DFT results

Within PBEsol0, a neutral Si interstitial in ordered Sn0.2Si0.8 [Imma] (50-atom cell) (remark: doubtful) is found to have a computed largest gap near E_F of 0.558 eV, a computed energy gap between occupied and unoccupied states of 0.558 eV and a total spin magnetic moment of the cell of 0.000 μ_B. Within HSE06, Pb4CdTe5 [C2/m] is found to have a computed largest gap near E_F of 0.812 eV and a computed energy gap between occupied and unoccupied states of 0.812 eV.